{"compound": "Bi(0001) on a monoclinic tungsten trioxide-structured WO3(−101) substrate", "method": "r2SCAN+rVV10", "remark": "this method failed a lab check: a work of adhesion's change between two substrates", "work of separation [J/m²]": 0.41, "work of adhesion (at most twice the metal's surface energy) [J/m²]": 0.41}
{"compound": "PSe", "space_group": "C2/m", "method": "r2SCAN+rVV10 shifted to the HSE06 gap", "calculated onset above band gap [eV]": 0.72, "onset of direct absorption at 10 per μm [eV]": 2.92, "direct absorption at 589 nm [per μm]": 0.86, "efficiency of an ideal solar cell 0.5 μm thick by direct absorption [%]": 15.4}
{"compound": "YFe3(BO3)4", "space_group": "P3_121, no. 152", "method": "r2SCAN+U", "elastic constant (C11) [GPa]": 317, "elastic constant (C12) [GPa]": 145, "elastic constant (C13) [GPa]": 97.4, "elastic constant (C33) [GPa]": 209, "elastic constant (C44) [GPa]": 57.0, "elastic constant (C14) [GPa]": 22.0}
{"compound": "AgTaS3", "space_group": "P3_1, no. 144", "method": "G0W0 with spin-orbit coupling", "calculated band gap [eV]": 1.57}